- C14H11ClN4O2S [P-1]: r²SCAN+rVV10 average atomic basin volume of carbon from Bader analysis 10.1 Å3, average atomic basin volume of hydrogen from Bader analysis 5.5 Å3, average atomic basin volume of oxygen from Bader analysis 17.4 Å3, average atomic basin volume of nitrogen from Bader analysis 15.1 Å3, average atomic basin volume of sulfur from Bader analysis 5.8 Å3, average atomic basin volume of chlorine from Bader analysis 29.6 Å3
- Pb6As2PI3 [C2/m]: r²SCAN+rVV10 average atomic basin volume of lead from Bader analysis 27.7 Å3, average atomic basin volume of arsenic from Bader analysis 30.8 Å3, average atomic basin volume of phosphorus from Bader analysis 28.5 Å3, average atomic basin volume of iodine from Bader analysis 43.2 Å3